| compound | functional | energy of the lowest opposite-spin conduction state above the conduction band minimum [eV] | vertical energy gap from the conduction band edge to the next band up [eV] | smallest separation ΔE_min to the next band for near-edge hole states [eV] | hole effective mass in the lightest direction [m_0] | maximum eigenvalue of the hole effective-mass tensor [m_0] | energy separation between the VBM and the opposite-spin valence band edge [eV] |
|---|---|---|---|---|---|---|---|
| yavapaiite-type BaGe(PO4)2 | a calculation of effective masses (r2SCAN on HSE06's structure, without spin-orbit coupling) | 0.00 | 1.60 | 0.09 | 1.28 | 20.88 | 0.00 |